AlO9V3 (C2/c), H in an interstitial position | r2SCAN with HSE06 band edges | transition level above valence band (+1/0) 2.74 eV | transition level below conduction band (+1/0) 1.15 eV
Dy2O3 (Ia-3), F at the O position | hybrid DFT (HSE06) (remark: further charges may be stable; 4f levels left out) | transition level above valence band (+1/0) 5.03 eV | transition level below conduction band (+1/0) 0.45 eV
Lu3O6Sc (R-3), Lu interstitial | DD-RSH-CAM | transition level above valence band (+3/+2) 4.91 eV | transition level below conduction band (+3/+2) 2.40 eV | transition level above valence band (+2/+1) 5.38 eV | transition level below conduction band (+2/+1) 1.93 eV | transition level above valence band (+1/0) 6.64 eV | transition level below conduction band (+1/0) 0.68 eV
2H-BaNiO3, Co at the Ni position | r2SCAN with HSE06 band edges | transition level above valence band (+1/0) 1.32 eV | transition level below conduction band (+1/0) 1.93 eV | transition level above valence band (0/-1) 2.14 eV | transition level below conduction band (0/-1) 1.11 eV
zircon-type LuO4V (I4_1/amd), Lu interstitial | hybrid DFT (HSE06) (remark: further charges may be stable) | transition level above valence band (+3/+2) 2.37 eV | transition level below conduction band (+3/+2) 2.11 eV | transition level above valence band (+2/+1) 2.93 eV | transition level below conduction band (+2/+1) 1.55 eV
O4SiZr (I4_1/amd), Al at the Si position | hybrid DFT (HSE06) (remark: further charges may be stable) | transition level above valence band (0/-1) 0.63 eV | transition level below conduction band (0/-1) 5.82 eV
BaMg5Bi4 (P-3m1), La on Ba's site | r2SCAN+rVV10 with HSE06 band edges | transition level above valence band (+1/0) 0.58 eV | transition level below conduction band (+1/0) 0.01 eV
GaPSiSr2 (P2_1/m), N at the Si position | r2SCAN+rVV10 with HSE06 band edges | transition level above valence band (+1/0) 0.29 eV | transition level below conduction band (+1/0) 0.15 eV | transition level above valence band (0/-1) 0.29 eV | transition level below conduction band (0/-1) 0.15 eV
O4WZn2 (C2/c), N at the O position, site 8f at 0.15 0.29 0.68 | hybrid DFT (HSE06) | transition level above valence band (0/-1) 0.02 eV | transition level below conduction band (0/-1) 1.85 eV
Ag2Al2SeS3 (C2), Al vacancy | hybrid DFT (HSE06) (remark: further charges may be stable) | transition level above valence band (0/-2) 1.34 eV | transition level below conduction band (0/-2) 1.58 eV | transition level above valence band (-2/-3) 1.84 eV | transition level below conduction band (-2/-3) 1.07 eV
CdSeTe4Zn4 (Imm2), vacancy on the Te sublattice, site 4d at 0 0.1 0.28 | DD-RSH-CAM | transition level above valence band (+2/0) 1.00 eV | transition level below conduction band (+2/0) 1.49 eV | transition level above valence band (0/-2) 1.95 eV | transition level below conduction band (0/-2) 0.53 eV
zircon-type HfO4Si, Al–Al complex (Al_Si–Al_Si) | hybrid DFT (HSE06) (remark: the host may rearrange around Al_Si–Al_Si(+2); the host may rearrange around Al_Si–Al_Si(+1)) | transition level above valence band (+2/+1) 0.01 eV | transition level below conduction band (+2/+1) 7.23 eV
BeP2 (C2/c), P vacancy, site 4e at 0 0.07 0.25 | hybrid DFT (HSE06) (remark: further charges may be stable) | transition level above valence band (+1/0) 0.57 eV | transition level below conduction band (+1/0) 0.98 eV | transition level above valence band (0/-1) 1.32 eV | transition level below conduction band (0/-1) 0.23 eV
ordered Mg0.75Cd0.25Te (P-4m2), Cd antisite on the Te site | hybrid DFT (HSE06) | transition level above valence band (+2/+1) 1.46 eV | transition level below conduction band (+2/+1) 1.31 eV | transition level above valence band (+1/0) 1.49 eV | transition level below conduction band (+1/0) 1.28 eV | transition level above valence band (0/-1) 2.37 eV | transition level below conduction band (0/-1) 0.41 eV
O8Sr6Ti (Fm-3m), F at the O position, site 24e at 0.2 0 0 | r2SCAN with HSE06 band edges (remark: further charges may be stable; Its formation energy is below zero at every Fermi level, so either the crystal takes up this defect in bulk, or a competing phase that would limit it isn't listed) | transition level above valence band (+1/0) 3.70 eV | transition level below conduction band (+1/0) 1.04 eV
Bi2Ge2Se5 (P-3m1), vacancy on the Se sublattice, site 2d at 1/3 2/3 0.41 | r2SCAN+rVV10 with HSE06 band edges (remark: further charges may be stable; By its imaginary polar vibration the perfect crystal would distort at 0 K, and these numbers are for the undistorted form) | transition level above valence band (+2/+1) 0.51 eV | transition level below conduction band (+2/+1) 0.27 eV | transition level above valence band (+1/0) 0.54 eV | transition level below conduction band (+1/0) 0.25 eV